Calculated properties

r2SCAN+rVV10 run on Zn₄(C₂O₄)(PO₄)₂·2H₂O [P2₁/c] finished: electron DOS effective mass = 14 m_0, effective conduction band density of states (300 K) = 1.3e+21 cm^-3, CB1–CB2 separation = 0.00 eV, effective mass of holes = 4.4 m_0, mdh* = 5.0 m_0, valence-band effective DOS at room temperature = 2.8e+20 cm^-3
r²SCAN run on NaPuO(AsO₄) [C2/c] finished: electron DOS effective mass = 8.6 m_0, effective conduction band density of states (300 K) = 6.3e+20 cm^-3, ΔE to next CB (same spin) = 0.17 eV, separation between Ec↑ and Ec↓ = 1.36 eV, effective mass of holes = 5.8 m_0, mdh* = 10 m_0
r²SCAN run on HfH₂S [R3m] finished: electron DOS effective mass = 2.4 m_0, effective conduction band density of states (300 K) = 9.6e+19 cm^-3, CB1–CB2 separation = 0.00 eV, effective mass of holes = 0.25 m_0, mdh* = 0.66 m_0, valence-band effective DOS at room temperature = 1.3e+19 cm^-3
r²SCAN run on Ag₂CuTaS₄ [Pmn2₁] finished: electron DOS effective mass = 2.1 m_0, effective conduction band density of states (300 K) = 7.7e+19 cm^-3, CB1–CB2 separation = 0.00 eV, effective mass of holes = 1.4 m_0, mdh* = 1.4 m_0, valence-band effective DOS at room temperature = 4e+19 cm^-3
r²SCAN run on K₄As₂O₇ [C2/c] finished: electron DOS effective mass = 0.52 m_0, effective conduction band density of states (300 K) = 9.4e+18 cm^-3, CB1–CB2 separation = 0.74 eV, mdh* = 29 m_0, valence-band effective DOS at room temperature = 3.9e+21 cm^-3, E(VB) − E(VB−1) = 0.00 eV
r²SCAN run on FrCuInF₆ [Imma] finished: electron DOS effective mass = 8.3 m_0, effective conduction band density of states (300 K) = 6e+20 cm^-3, ΔE to next CB (same spin) = 1.99 eV, effective mass of holes = 17 m_0, mdh* = 10 m_0, valence-band effective DOS at room temperature = 7.9e+20 cm^-3
r2SCAN+rVV10 run on RbGaZrCl₆ [P-31c] finished: electron DOS effective mass = 25 m_0, effective conduction band density of states (300 K) = 3e+21 cm^-3, CB1–CB2 separation = 0.00 eV, effective mass of holes = 15 m_0, mdh* = 20 m_0, valence-band effective DOS at room temperature = 2.2e+21 cm^-3
r²SCAN run on Tl₂AlF₅ [Cmcm] finished: electron DOS effective mass = 0.76 m_0, effective conduction band density of states (300 K) = 1.7e+19 cm^-3, CB1–CB2 separation = 0.93 eV, effective mass of holes = 1.1 m_0, mdh* = 1.4 m_0, valence-band effective DOS at room temperature = 4.1e+19 cm^-3
r2SCAN+rVV10 run on B₃N₃H₁₂ [Pbcm] finished: electron DOS effective mass = 2.4 m_0, effective conduction band density of states (300 K) = 9.3e+19 cm^-3, CB1–CB2 separation = 0.12 eV, effective mass of holes = 2.7 m_0, mdh* = 2.7 m_0, valence-band effective DOS at room temperature = 1.1e+20 cm^-3
r2SCAN+rVV10 run on Sb₄Se₃S₃ [Pmc2₁] finished: electron DOS effective mass = 1.1 m_0, effective conduction band density of states (300 K) = 2.9e+19 cm^-3, CB1–CB2 separation = 0.00 eV, effective mass of holes = 1.3 m_0, mdh* = 3.2 m_0, valence-band effective DOS at room temperature = 1.4e+20 cm^-3
r²SCAN run on SrHgAs₂O₇ [P-1] finished: electron DOS effective mass = 0.41 m_0, effective conduction band density of states (300 K) = 6.5e+18 cm^-3, CB1–CB2 separation = 1.87 eV, effective mass of holes = 2.9 m_0, mdh* = 7.0 m_0, valence-band effective DOS at room temperature = 4.6e+20 cm^-3
r2SCAN+rVV10 run on Hg₃MnTe₄ [P-43m] finished: electron DOS effective mass = 0.056 m_0, effective conduction band density of states (300 K) = 3.3e+17 cm^-3, ΔE to next CB (same spin) = 0.75 eV, effective mass of holes = 0.66 m_0, mdh* = 1.6 m_0, valence-band effective DOS at room temperature = 5.1e+19 cm^-3
r2SCAN+rVV10 run on Bi₆SnSe₁₀ [R-3m] finished: electron DOS effective mass = 0.23 m_0, effective conduction band density of states (300 K) = 2.8e+18 cm^-3, CB1–CB2 separation = 0.06 eV, effective mass of holes = 1.2 m_0, mdh* = 0.73 m_0, valence-band effective DOS at room temperature = 1.6e+19 cm^-3
r2SCAN+rVV10 run on C₁₉H₁₅BrO₃ [P-1] finished: electron DOS effective mass = 5.3 m_0, effective conduction band density of states (300 K) = 3.1e+20 cm^-3, CB1–CB2 separation = 0.11 eV, effective mass of holes = 3.9 m_0, mdh* = 4.0 m_0, valence-band effective DOS at room temperature = 2e+20 cm^-3
r2SCAN+rVV10 run on Rb₂AgVSe₄ [Fddd] finished: electron DOS effective mass = 5.4 m_0, effective conduction band density of states (300 K) = 3.2e+20 cm^-3, CB1–CB2 separation = 0.00 eV, effective mass of holes = 1.2 m_0, mdh* = 2.2 m_0, valence-band effective DOS at room temperature = 8.1e+19 cm^-3
r2SCAN+rVV10 run on Tl₂Cu(SeO₃)₂ [C2/m] finished: electron DOS effective mass = 8.9 m_0, effective conduction band density of states (300 K) = 6.7e+20 cm^-3, ΔE to next CB (same spin) = 1.49 eV, effective mass of holes = 4.2 m_0, mdh* = 5.4 m_0, valence-band effective DOS at room temperature = 3.2e+20 cm^-3
r²SCAN run on BaP₂TeO₈ [R32] finished: electron DOS effective mass = 5.2 m_0, effective conduction band density of states (300 K) = 3e+20 cm^-3, CB1–CB2 separation = 0.00 eV, effective mass of holes = 7.7 m_0, mdh* = 14 m_0, valence-band effective DOS at room temperature = 1.3e+21 cm^-3
r²SCAN run on BaTm2CuO5 [Pnma] finished: electron DOS effective mass = 12 m_0, effective conduction band density of states (300 K) = 1e+21 cm^-3, ΔE to next CB (same spin) = 0.00 eV, effective mass of holes = 15 m_0, mdh* = 13 m_0, valence-band effective DOS at room temperature = 1.2e+21 cm^-3
r²SCAN run on ZnF2 [Pa-3] finished: electron DOS effective mass = 0.43 m_0, effective conduction band density of states (300 K) = 7e+18 cm^-3, effective mass of holes = 3.6 m_0, mdh* = 7.1 m_0, valence-band effective DOS at room temperature = 4.7e+20 cm^-3, E(VB) − E(VB−1) = 0.00 eV
r²SCAN run on Am₄Zr₃TiO₁₄ [R-3m] finished: electron DOS effective mass = 5.1 m_0, effective conduction band density of states (300 K) = 2.9e+20 cm^-3, ΔE to next CB (same spin) = 0.02 eV, separation between Ec↑ and Ec↓ = 1.05 eV, effective mass of holes = 5.4 m_0, mdh* = 7.6 m_0
r²SCAN run on BaI₂·2H₂O [C2/c] finished: electron DOS effective mass = 0.31 m_0, effective conduction band density of states (300 K) = 4.3e+18 cm^-3, CB1–CB2 separation = 0.82 eV, effective mass of holes = 1.2 m_0, mdh* = 3.5 m_0, valence-band effective DOS at room temperature = 1.6e+20 cm^-3
r2SCAN+rVV10 run on RbHg₂F [Cmcm] finished: electron DOS effective mass = 1.3 m_0, effective conduction band density of states (300 K) = 3.9e+19 cm^-3, CB1–CB2 separation = 1.04 eV, effective mass of holes = 1.3 m_0, mdh* = 2.9 m_0, valence-band effective DOS at room temperature = 1.2e+20 cm^-3
r2SCAN+U run on CaIn₂CrF₆ [Pmmn] finished: electron DOS effective mass = 0.87 m_0, effective conduction band density of states (300 K) = 2e+19 cm^-3, ΔE to next CB (same spin) = 0.00 eV, effective mass of holes = 20 m_0, mdh* = 14 m_0, valence-band effective DOS at room temperature = 1.3e+21 cm^-3
r2SCAN+U+rVV10 run on Cs3Ti2Br9 [Cmc21] finished: electron DOS effective mass = 3.6 m_0, effective conduction band density of states (300 K) = 1.7e+20 cm^-3, ΔE to next CB (same spin) = 0.00 eV, separation between Ec↑ and Ec↓ = 0.53 eV, effective mass of holes = 11 m_0, mdh* = 6.7 m_0
r2SCAN+rVV10 run on RbCaRuCl₆ [P312] finished: electron DOS effective mass = 14 m_0, effective conduction band density of states (300 K) = 1.3e+21 cm^-3, ΔE to next CB (same spin) = 1.27 eV, effective mass of holes = 20 m_0, mdh* = 16 m_0, valence-band effective DOS at room temperature = 1.5e+21 cm^-3
r²SCAN run on NaPuF₅ [P-1] finished: electron DOS effective mass = 12 m_0, effective conduction band density of states (300 K) = 1.1e+21 cm^-3, ΔE to next CB (same spin) = 0.10 eV, separation between Ec↑ and Ec↓ = 0.92 eV, effective mass of holes = 12 m_0, mdh* = 5.9 m_0
r²SCAN run on ScAm₃O₆ [R-3] finished: electron DOS effective mass = 10 m_0, effective conduction band density of states (300 K) = 8.4e+20 cm^-3, ΔE to next CB (same spin) = 0.00 eV, separation between Ec↑ and Ec↓ = 1.54 eV, effective mass of holes = 9.9 m_0, mdh* = 12 m_0
r2SCAN+rVV10 run on TlPbSeI [R3m] finished: electron DOS effective mass = 1.1 m_0, effective conduction band density of states (300 K) = 2.9e+19 cm^-3, CB1–CB2 separation = 1.54 eV, effective mass of holes = 0.36 m_0, mdh* = 0.35 m_0, valence-band effective DOS at room temperature = 5.1e+18 cm^-3
r²SCAN run on K₃CdF₇ [Cm] finished: electron DOS effective mass = 18 m_0, effective conduction band density of states (300 K) = 2e+21 cm^-3, ΔE to next CB (same spin) = 4.70 eV, effective mass of holes = 36 m_0, mdh* = 28 m_0, valence-band effective DOS at room temperature = 3.8e+21 cm^-3
r2SCAN+rVV10 run on Tl3YPu2S6 [C2/m] finished: electron DOS effective mass = 17 m_0, effective conduction band density of states (300 K) = 1.7e+21 cm^-3, ΔE to next CB (same spin) = 0.00 eV, mdh* = 21 m_0, valence-band effective DOS at room temperature = 2.4e+21 cm^-3, valence-band separation Ev1 − Ev2 within the VBM spin channel = 0.00 eV
r²SCAN run on LiMnSb [P4/nmm] finished: electron DOS effective mass = 1.2 m_0, effective conduction band density of states (300 K) = 3.2e+19 cm^-3, ΔE to next CB (same spin) = 0.00 eV, effective mass of holes = 0.77 m_0, mdh* = 1.7 m_0, valence-band effective DOS at room temperature = 5.8e+19 cm^-3
r2SCAN+U run on LuFePoO₆ [P-31c] finished: electron DOS effective mass = 0.65 m_0, effective conduction band density of states (300 K) = 1.3e+19 cm^-3, ΔE to next CB (same spin) = 0.09 eV, effective mass of holes = 9.7 m_0, mdh* = 11 m_0, valence-band effective DOS at room temperature = 9e+20 cm^-3